Calculated properties

Formula, Symmetry, System, Functional, Remark, Formation energy with Fermi level in mid gap [eV]
ordered Ga₁.₅Al₀.₅O₃, R3̄, "Vac_Ga, 6c site (0, 0, 0.32), most favorable growth conditions for this defect", r2SCAN with HSE06 band edges, -, 3.69
ordered Mg₀.₁₂₅Zn₀.₈₇₅O, P3m1, "Li_Zn, Wyckoff 1b, x = 1/3, y = 2/3, z = 0.5, at the chemical potential limit most favourable to the defect", r2SCAN with HSE06 band edges, further charges may be stable, 0.77
HgAg₂GeS₄, I4̄2m, "Vac_Ge, at the allowed chemical potentials that minimize its formation energy", r2SCAN with HSE06 band edges, further charges may be stable, 1.75
SnTe3O8, Ia-3, "Er on Te's site, in the growth that favours it most", r2SCAN with HSE06 band edges, further charges may be stable, 1.79
TiBa₃S₅, I4/mcm, "Vac_Ba, Wyck. 8h, x/a = 0.16, y/b = 0.66, z/c = 0, allowed chemical potentials that minimize the defect's E_f", r2SCAN+rVV10 with HSE06 band edges, further charges may be stable, 0.85
2H-MoS₂, -, "Sᵢ, at the allowed chemical potentials that minimize its formation energy", r2SCAN+rVV10 with HSE06 band edges, "further charges may be stable; The perfect crystal gains by a distortion that a defect or a carrier set off in another calculation, so it is probably unstable at 0 K, and these numbers are for the undistorted form", 2.72
4H-GaSe, -, "O_Se, Wyckoff 2b, x = 1/3, y = 2/3, z = 0.61, at the chemical potential limit most favourable to the defect", r2SCAN+rVV10 with HSE06 band edges, -, 0.98
SnPtCa₂O₆, P2₁/c, "Vac_Pt, at the allowed chemical potentials that minimize its formation energy", r2SCAN with HSE06 band edges, further charges may be stable, 5.12
zinc-blende MgSe, F-43m, "F on Se's site, in the growth that favours it most", r2SCAN+rVV10 with HSE06 band edges, -, 1.02
AgLa₃O₆, P2/m, "Vac_La, chemical potentials from equilibrium with the decomposition products, lattice site 2n (0.39, 0.5, 0.23)", r2SCAN with HSE06 band edges, further charges may be stable, 3.71
Mg₂Si₂AsP₃, C2, "O_P, Wyckoff site 2b, x = 0, y = 0.72, z = 0.5, growth conditions minimizing the defect formation energy", r2SCAN with HSE06 band edges, -, 2.06
BiMgBa₂Sb, Cmc2₁, "Ba_Mg, at the allowed chemical potentials that minimize its formation energy", r2SCAN+rVV10 with HSE06 band edges, -, 1.14
Ga₂ZnSe₄, P4̄2m, "Vac_Zn, at the allowed chemical potentials that minimize its formation energy", r2SCAN with HSE06 band edges, -, 0.79
UBa₂Na₂O₂S₄, P1̄, "Vac_S, Wyckoff 2i, x = 0.32, y = 0.66, z = 0.82, growth conditions giving the defect its lowest formation energy", r2SCAN with HSE06 band edges, further charges may be stable, 1.00
Nb₁₃CuO₃₃, C2/m, "N_O, Wyckoff 4i, x = 0.18, y = 0, z = 0.11, growth conditions giving the defect its lowest formation energy", r2SCAN with HSE06 band edges, "further charges may be stable; By its imaginary polar vibration the perfect crystal would distort at 0 K, and these numbers are for the undistorted form", 3.49
Ge(TeO3)2, P21/c, "F on O's site, site 4e at 0.27 0.71 0.59, in the growth that favours it most", r2SCAN with HSE06 band edges, -, 0.71